Simulation summary

At the QSGW with the vertex level, double perovskite AlCa2O6Ta shows a bandgap Eg (QSGW + vertex) of 7.50 eV and a minimum direct band gap from QSGW with vertex corrections of 7.57 eV.

At the QSGW with the vertex level, Bi2OSr4 (I4/mmm, tetragonal) shows a bandgap Eg (QSGW + vertex) of 2.00 eV and a minimum direct band gap from QSGW with vertex corrections of 2.10 eV.